[r2SCAN+rVV10] BaSrAuN (space group Cmcm): cell volume (Z = 4) = 398.9 Å³
[PET-OMat-S (machine-learned potential)] LuRh₂ Laves phase: cell volume = 415.3 Å³, number of atoms in the cell = 24, volume per atom = 17.31 Å³
[r²SCAN] CsNb2O6 (space group Fd-3m): cell volume (Z = 8) = 1171 Å³
[r²SCAN] monoclinic Ti₂Ta₂O (space group C2/m): cell volume = 146.3 Å³, number of formula units Z = 2, volume per atom = 14.63 Å³
[r²SCAN] cubic Rh₂CoGa (space group Fm3̄m): cell volume = 209.6 Å³, number of formula units Z = 4
[GGA-PBEsol] cubic Sn₂Ta₂O₇ (space group Fd3̄m): cell volume = 1192 Å³, number of atoms in the cell = 88, volume per atom = 13.54 Å³
[SevenNet-0 (machine-learned potential)] cubic VCo₂Ge (space group Fm3̄m): cell volume = 193.0 Å³, number of atoms in the cell = 16, volume per atom = 12.06 Å³
[r²SCAN] cubic Y₃Si (space group Pm3̄m): cell volume (Z = 1) = 100.9 Å³
[PET-OMat-S (machine-learned potential)] Sn4SiGe3 (space group R3m): cell volume (hexagonal axes) = 709.8 Å³, number of formula units Z = 3
[GFN1-xTB (tight binding)] Cu: cell volume = 55.88 Å³, number of atoms in the cell = 4
[PET-OMAD-S (machine-learned potential)] Sn3Ge3STe5 (space group Cm): cell volume = 659.4 Å³, number of formula units Z = 2
[SOGGA] monoclinic LaHf₂Cu₃In₆ (space group C2/m): cell volume = 478.7 Å³, number of formula units Z = 2
[BEEF-vdW] rhombohedral La₂Ru₃Pt (space group R3̄m): cell volume (hexagonal axes, 18 atoms) = 353.3 Å³
[r²SCAN] trigonal Al₂WO₆ (space group P3̄1m): cell volume = 83.70 Å³, number of atoms in the cell = 9
[r²SCAN] Na3SbS4 (space group I-43m): cell volume (Z = 2) = 367.8 Å³, volume per atom = 22.99 Å³
[GGA-PBE] monoclinic K₂ZnCl₄ (space group P2₁): cell volume (Z = 2) = 434.7 Å³